Calculated properties

| crystal | space group | case | theory | remark | result |
|---|---|---|---|---|---|
| Ca2ZnWN4 | Pmn21 | hole carriers | HSE06 + SOC | - | maximum S²σ/τ at room temperature 15 ×10¹⁰ W/(m K² s); maximum S²σ/τ at 600 K 21 ×10¹⁰ W/(m K² s); maximum S²σ/τ at 900 K 23 ×10¹⁰ W/(m K² s) |
| BaB5O7F3 | Cmc21 | - | r²SCAN | - | αe 2.79; electron polaron stabilization energy 204 meV; electron polaron effective mass 1.1 m_e; hole Fröhlich coupling constant 9.08; effective LO phonon energy ħω_LO 70 meV |
| BaSrPb | P4/nmm | same cell size and shape as BaCaPb | PET-OMat-S (machine-learned potential) | - | bulk modulus K 28 GPa |
| beta-lutetium pyrosilicate | - | excess electron self-trapped as a small polaron | r²SCAN | no self-trapped carrier was found | trapping energy E_trap 0.00 eV |
| C12H16INO2S | P21 | - | r2SCAN+rVV10 | - | ⟨V_Bader⟩(C) 9.8 Å^3; ⟨V_Bader⟩(H) 6.6 Å^3; ⟨V_Bader⟩(O) 17.5 Å^3; ⟨V_Bader⟩(N) 11.7 Å^3; ⟨V_Bader⟩(S) 5.6 Å^3; ⟨V_Bader⟩(I) 47.4 Å^3 |
| Al6TeO12 | R-3 | - | MACE-MPA-0 (machine-learned potential) | - | VRH shear modulus G 108.3 GPa; Hill-averaged Young's modulus 279.4 GPa; elastic stiffness coefficient c11 369.4 GPa; elastic stiffness coefficient c12 137.4 GPa; elastic stiffness coefficient c13 163.9 GPa; elastic stiffness coefficient c33 320.9 GPa |
| Sr3MgGeN4 | Pnna | - | r2SCAN shifted to the HSE06 gap | - | real part of the refractive index for E ∥ a at 589 nm 2.37; refractive index along the b axis at 589 nm 2.38; index of refraction for c-polarized light (589 nm) 2.35 |
| GaAl2As3 | Cc | neutral vacancy on the Ga sublattice, Ga-rich chemical potentials | r²SCAN | - | E_f (unrelaxed) 4.20 eV; change in total magnetic moment 3 Bohr magnetons |
| NaSr8Mn15Sb16 | Cm | - | HSE06 | - | theoretical energy gap 0.00 eV |
| Mn3Al18C11 | P2/c | - | r²SCAN | the magnetic order is undecided | maximum magnetic moment on an individual atom 3.26 Bohr magnetons; magnetisation μ0M 0.27 T; magnitude of the spin polarization at the Fermi level 39 %; energy advantage of parallel spin alignment over the best alternative arrangement 0.0 meV per magnetic atom |
| TiW3 | P4/mmm | - | PBEsol + SOC | - | ρa(300 K) 9.5 uOhm cm; c-axis resistivity at room temperature 9.8 uOhm cm |
| Sr2ZnPtO6 | R-3 | - | r²SCAN | - | magnetic Curie temperature 157 K; mean-field estimate of the ordering temperature 217 K; asymptotic Curie temperature 217 K; magnon bandwidth 92 meV |
| C6H6Br3N | P21/m | - | r2SCAN+rVV10 | without LO-TO splitting | highest Γ-point phonon frequency 3214 cm^-1 |
| Hf3PtAl3Si2 | P-62m | - | r²SCAN | - | ρ × λ (worst axis) 20.8 ×10⁻¹⁶ Ω m² |
| LaIr2B2 | Fddd | - | r²SCAN | - | formation energy per atom -0.85 eV atom⁻¹ |
| Ca2PdCu4As3 | P-4m2 | - | r²SCAN | - | mean net atomic charge of Ca from Bader analysis 1.44 e; mean net atomic charge of Pd from Bader analysis -0.48 e; mean net atomic charge of Cu from Bader analysis 0.04 e; mean net atomic charge of As from Bader analysis -0.85 e |